| formula | symmetry | case | method | remark | result |
|---|---|---|---|---|---|
| ZrSc$_2$Cd | P4/mmm | (001) in-plane biaxial strain of +2.25% | DFT (r2SCAN) | - | cell parameter a 3.372 Å; lattice parameter c 8.190 Å; calculated density 5.234 g/cm³; mean nearest-neighbour distance 3.117 Å; minimum distance from Zr to its nearest neighbors 3.197 Å; distance from Zr to its farthest first-shell neighbor 3.372 Å |
| ZnRh$_3$La$_2$ | R$\bar{3}$m | - | DFT (r2SCAN) | - | ρ$_0$ × λ (∥ c) 14.44 10⁻¹⁶ Ω m² |
| V$_2$NiAg$_2$Te$_6$ | P$\bar{1}$ | - | r2SCAN+rVV10 | - | number of electrons in occupied 4d states per Ag atom 9.9; silver 4d band centre (filled states only, Fermi level at zero) -4.30 eV; number of electrons in occupied 3d states per Ni atom 8.8; nickel 3d band centre (filled states only, Fermi level at zero) -2.48 eV; number of electrons in occupied 3d states per V atom 3.9; vanadium 3d band centre (filled states only, Fermi level at zero) -1.40 eV |
| ZnMg$_5$Ba$_6$ | Cmmm | - | DFT (r2SCAN) | - | wavelength at the reflectance minimum 720 nm; reflectance at the dip 46 % |
| InMn$_2$AgS$_4$ | I$\bar{4}$2m | - | DFT (r2SCAN) | - | second-order elastic constant C$_{11}$ 72.9 GPa; second-order elastic constant C$_{12}$ 53.3 GPa; second-order elastic constant C$_{13}$ 53.6 GPa; second-order elastic constant C$_{33}$ 72.6 GPa; second-order elastic constant C$_{44}$ 22.7 GPa; second-order elastic constant C$_{66}$ 23.6 GPa |
| Ag3TaTe4 | P-43m | - | HSE06 with spin–orbit coupling | - | S$_{undoped}$(900 K) with DOS scattering 873 μV/K |
| Ga$_4$Pt$_2$Sc$_3$(010) surface | C2/m | top layer Ga4Pt2Sc3, then Ga4Pt2Sc3 | DFT (r2SCAN) | - | electron work function 4.43 eV |
| Os$_2$YbLaSi$_2$ | P4mm | - | DFT (r2SCAN) | - | computed energy gap including spin-orbit interaction 0.00 eV |
| CuBS2 | I-42d | - | r2SCAN's bands fitted to HSE06's (with spin-orbit coupling) | - | band-gap energy of the bands employed, from HSE06 with spin-orbit coupling (SOC) 2.76 eV |
| Na$_4$Fr$_4$Te$_3$Se | I4mm | +3% [110] uniaxial strain | DFT (r2SCAN) | - | minimum optical phonon frequency ω$_{min}$ at the Γ point (imaginary modes negative) 26.76 cm^-1 |
| PdLi$_2$Sb | F$\bar{4}$3m | neutral Li on the Sb site, periodic cell with 32 atoms | DFT (r2SCAN) | - | DOS within ~0.4 eV of E$_F$ 0.301 states/eV per atom |
| Ta2BC | Cmcm | - | DFT (r2SCAN) | - | imaginary part of the dielectric constant due to interband transitions at 0.5 eV 50; imaginary part of the dielectric constant due to interband transitions at 0.75 eV 31; imaginary part of the dielectric constant due to interband transitions at 1 eV 22; imaginary part of the dielectric constant due to interband transitions at 1.25 eV 17; imaginary part of the dielectric constant due to interband transitions at 1.5 eV 12; imaginary part of the dielectric constant due to interband transitions at 2 eV 15 |
| NbW4Mo | C2/m | - | MACE-MPA-0 (machine-learned potential) | without LO-TO splitting | highest Γ-point phonon frequency 260 cm^-1 |
| CdYCsCl$_6$ | P312 | - | hybrid DFT (HSE06) | doubtful | directional harmonic mean hole mass ⟨1/m$_h$*⟩⁻¹ 8.018 m_e |
| Al$_7$YN$_8$ | Cm | n-type carriers | r2SCAN with spin–orbit coupling | - | S (300 K, doping 1e+18 cm⁻³) -338 μV/K; S (300 K, doping 1e+19 cm⁻³) -156 μV/K; S (300 K, doping 1e+20 cm⁻³) -43 μV/K |
| Zn$_4$Hg$_3$Se$_7$ | P6$_3$ | - | DFT (r2SCAN) | - | magnetic moment 0.00 Bohr magnetons per atom |